crystal; space group; system; theory; remark; result
Mn2CoTe4; C2/m; -; r²SCAN; -; B_0 57 GPa
Ag2Rh2La3Si4; Immm; -; r²SCAN; -; "rigidity modulus 53.0 GPa; E 136 GPa; Poisson's ratio 0.29; theoretical density 6.96 g/cm³; bulk modulus B 106 GPa; universal anisotropy index A^U 0.25"
Sb2O3; Pccn; interstitial Sb; HSE06; -; "charge-state transition level (+/3+) referenced to the VBM 1.90 eV; charge-state transition level (+/3+) under the CBM 1.29 eV; charge-state transition level (-/+) referenced to the VBM 2.26 eV; charge-state transition level (-/+) under the CBM 0.93 eV"
AlGa3N4; P-43m; Al on the Ga site (Al_Ga), optimal growth conditions for forming the defect; r2SCAN with HSE06 band edges; -; E_f(q = 0, E_F = E_VBM) -0.03 eV
Sr2BN2Br; R-3m; -; r²SCAN; -; "vibrational contribution to the free energy at 50 K 65 meV atom⁻¹; vibrational contribution to the free energy at 100 K 61 meV atom⁻¹; vibrational contribution to the free energy at 200 K 45 meV atom⁻¹; vibrational contribution to the free energy at 298 K 20 meV atom⁻¹; vibrational contribution to the free energy at 600 K -94 meV atom⁻¹; vibrational contribution to the free energy at 1000 K -299 meV atom⁻¹"
Pb2Bi2O7; Fd-3m; -; HSE06; -; "theoretical density 9.795 g/cm³; average nearest-neighbor distance ⟨d_NN⟩ 2.207 Å; unit cell dimension a 10.86 Å; average distance from the Pb site to its 6 nearest neighbors 2.153 Å"
ZnEuKTe3; Cmcm; -; r2SCAN+rVV10; -; DOS at the Fermi level (SOC included) 0.60 per eV per atom
Nb2Ti2SeS; Imma; sheared by +1.12% between the [010] and [001] axes; r2SCAN+D3(BJ); -; "mean density of states in a window of roughly ±0.4 eV centred on E_F 0.590 states/eV per atom; strain energy 0.251 meV atom⁻¹; τ_shear 0.413 GPa"
Ca4Ir8As7; P21/m; (001) surface, ending in Ir over As and CaAs; r²SCAN; -; WF 4.14 eV
C32H28F6N8O4Zn; P-1; small electron polaron; r2SCAN+rVV10; -; "polaron binding energy 0.20 eV; depth of the level below the bottom of the conduction band 0.59 eV; lattice distortion energy 0.39 eV"
BaTi3(BO3)4; C2; -; r2SCAN+U; -; "elastic modulus c11 204 GPa; elastic modulus c12 151 GPa; elastic modulus c13 112 GPa; elastic modulus c22 307 GPa; elastic modulus c23 92.5 GPa; elastic modulus c33 246 GPa"
KGaH2; Cmcm; -; r²SCAN; -; "distance between the nearest gallium and hydrogen atoms 1.64 Å; distance between the nearest potassium and hydrogen atoms 2.69 Å"
TaS5; P21/m; free carriers (electrons); r2SCAN+SOC; The undoped crystal's own electrons and holes change the coefficient by 10 μV/K or more up to 10²¹ per cm³ at 300 K, up to 10²¹ at 600 K and up to 10²¹ at 900 K, and the second set's often at heavier doping and lower temperature too. Those values hang on the overlap, and on giving electrons and holes the same relaxation time. r2SCAN can close a real gap. HSE06 gives these bands no gap; "(PF/τ)_max (300 K) 0.51 ×10¹⁰ W/(m K² s); (PF/τ)_max (600 K) 1.8 ×10¹⁰ W/(m K² s); (PF/τ)_max (900 K) 3.3 ×10¹⁰ W/(m K² s)"
V3BaNS4; P21; -; r²SCAN; -; "theoretical density 3.83 g/cm³; E_compound − E_competing phases 101 meV atom⁻¹; atomization energy per atom 5.08 eV atom⁻¹"
WSnCu6Se8; F-43m; T = 600 K; r²SCAN; -; "50% thermal conductivity accumulation frequency 26 cm-1; 90% thermal conductivity accumulation frequency 45 cm-1"
Sc2CoSi; Amm2; -; r²SCAN; -; "principal EFG component V_zz at the Co site 6.20 ×10²¹ V/m²; η_Q(Co) 0.14; modulus of the cobalt nuclear quadrupole coupling e²Qq/h 63.0 MHz; highest Co NQR frequency 13.5 MHz; principal EFG component V_zz at the Si site 3.97 ×10²¹ V/m²; η_Q(Si) 0.25"
MoTaLa2N5; P21; -; r²SCAN; -; "rigidity modulus 57.6 GPa; E 141 GPa; Poisson's ratio 0.23; theoretical density 8.08 g/cm³"
I-42d CuAlTe2(110) on Fd-3m Mg2GeO4(110); -; -; r2SCAN+rVV10 with HSE06 band edges; -; "hole barrier from the film into the substrate 2.80 eV; electron barrier from the substrate into the film -0.34 eV"
Hf2Ta5; I4/mmm; using the Ta5Nb2 cell parameters; PBEsol; -; mean density of states in a window of roughly ±0.2 eV centred on E_F 1.383 states/eV per atom
Ge5Si2; R3m; at 4.5 GPa; r²SCAN; -; dilatation ΔV/V -4.920 %
InNa5S4; P21/m; -; r²SCAN; -; "rms vibrational amplitude of Na in the a direction at 298 K 0.172 Å; rms displacement of Na along the b axis at 298 K 0.163 Å; √⟨u_c²⟩ of Na at 298 K 0.161 Å; rms vibrational amplitude of In in the a direction at 298 K 0.119 Å; rms displacement of In along the b axis at 298 K 0.121 Å; √⟨u_c²⟩ of In at 298 K 0.123 Å"
Al2PSbO8; Cmmm; -; HSE06+BSE; -; "binding energy of the first direct exciton 0.437 eV; n(589 nm) with excitonic effects 1.861"
Ga4CuTi5; P4/mmm; -; r²SCAN; -; D(E_F) 0.49 per eV per atom
GaCsSiO4; P63; -; HSE06; -; computed band gap 6.02 eV
Pd7Pt5; Cm; Cu-for-Pd substitution (Cu_Pd) (site 4 of 7), substitution level 1/21; PET-OMat-S (machine-learned potential); -; substitution energy -0.24 eV
ZnAg2GeS2Se2; Fmm2; -; PET-OMAD-S (machine-learned potential); -; softest optical mode frequency at q = 0 (negative if unstable) 42.65 cm-1
Ti2TaCo; Fm-3m; -; r2SCAN+rVV10; -; cell volume per atom 15.1 A^3/atom
Be2Y2SiO7; P-421m; neutral Be-on-Si antisite, 48-atom cell; r²SCAN; -; "cell spin magnetic moment 2 μ_B; max. atomic spin moment m_s 0.275 μ_B"
Rb5CsH6; C2/m; -; r2SCAN+rVV10; -; "m* of holes at 4° from the a-axis 1.0 mₑ; effective mass of holes at 4° to the ab-plane normal 1.0 mₑ; m_h* (∥ b) 1.0 mₑ"
Fm-3m YP(100) on P63/mmc BN(0001); -; -; r2SCAN+rVV10; this method failed a lab check: work of separation; work of separation 0.34 J/m²
amorphous WO (atomic ratio W:O = 25:75); -; P-for-W substitution (P_W), site average; HSE06; "this method failed its lab check; a learned potential made the glass; the carrier often lies away from the defect"; "charge-state transition level (2-/-) referenced to the VBM 3.44 eV; charge-state transition level (2-/-) under the CBM 0.33 eV"
FeP2(010) [Pnnm]/CuGaSe2(103) [I-42d] stack; -; -; r2SCAN+rVV10; -; "work of separation 1.13 J/m²; shortest nearest-neighbour distance across the interface 2.18 Å; interfacial dipole shift 0.248 eV"